DFT results

| Formula | Space group | Functional | Remark | Result |
|---|---|---|---|---|
| Sr₂BeP₂ | Cmc2₁ | r2SCAN | - | energy above the convex hull 41 meV/atom; cohesive energy (E_coh) 3.90 eV/atom; N(E_F) 0.03 per eV per atom; unrenormalised electronic heat capacity coefficient 0.40 mJ/(mol K²); theoretical density 3.30 g/cm3 |
| CoNiPt₆ | I4/mmm | PBEsol+DMFT | - | Sommerfeld constant 110.32 mJ/(mol K²) |
| CuSbTe3 | P21/m | r²SCAN+rVV10 | - | energy above the convex hull 89 meV/atom; cohesive energy (E_coh) 2.89 eV/atom; N(E_F) 0.36 per eV per atom; unrenormalised electronic heat capacity coefficient 4.30 mJ/(mol K²); theoretical density 6.62 g/cm3; SOC-corrected formation energy -0.001 eV/atom |
| M'-lutetium tantalate (LuTaO4) | - | PET-OMAD-S (machine-learned potential) | doubtful: this method may have relaxed the cell to another structure than the given one | lowest optical-branch frequency at the BZ center (negative for an imaginary mode) 66.74 1/cm; coefficient of linear expansion at room temperature averaged over the three principal axes 6.747 10⁻⁶/K; overall Grueneisen parameter (T = 300 K) 0.872; C_p at room temperature 119.34 J/(mol K); absolute entropy at 298.15 K 136.38 J/(mol K) |